DFT results

[r²SCAN] Ta7Mo (R-3m): resistivity–mean free path product along the worst axis = 7.49 ×10⁻¹⁶ Ω m²
[r²SCAN] double perovskite lanthanum magnesium titanate: fixed-lattice el-ph contribution to dE_g/dT at 300 K = -0.62 meV/K, constant-volume zero-point band-gap renormalisation = -544 meV, constant-volume vibrational band-gap renormalisation at 300 K = -631 meV